Calculated properties

| compound | space group | theory | result |
|---|---|---|---|
| HfGe | Pnma | r²SCAN | unit-cell volume (Z = 4) 145.2 Å³; volume per atom 18.15 Å³ |
| monoclinic Yb2Cd(BO3)2 | C2/m | r²SCAN | volume of the unit cell (22 atoms) 252.1 Å³; volume per atom 11.46 Å³ |
| monoclinic Cd5ZnTe6 | C2/m | GGA-PBE | cell volume 701.7 Å³; number of atoms in the cell 24 |
| Cu2GaBS4 | I-4 | HSE | conventional cell volume (16 atoms) 263.8 Å³ |
| monoclinic Ba3Sr5Sn16 | Pm | PET-OMAD-S (machine-learned potential) | unit cell volume 768.0 Å³; number of formula units Z 1 |
| hexagonal indium(I) selenide | P6_3/mmc | SevenNet-0 (machine-learned potential) | unit cell volume 167.3 Å³; number of atoms in the cell 6 |
| tetragonal TlTaO2I2 | P4/mmm | r²SCAN+rVV10 | cell volume 151.1 Å³; number of atoms in the cell 6; volume per atom 25.18 Å³ |
| monoclinic Ca2YMoO6 | P2_1/c | r²SCAN+U | cell volume (Z = 2) 258.8 Å³ |
| tetragonal AgBS2 | I-42d | GGA-PBEsol | cell volume V (Z = 4) 250.9 Å³ |
| tetragonal La2CuS4 | I4/mmm | SevenNet-0 (machine-learned potential) | volume of the unit cell (Z = 2) 306.1 Å³; volume per atom 21.86 Å³ |
| olivine-type Mg2GeSe4 | - | HSE06+D3 | conventional cell volume (Z = 4) 636.2 Å³; volume per atom 22.72 Å³ |
| monoclinic GaHfN | Pm | r²SCAN | unit cell volume 1007 Å³; number of formula units Z 24 |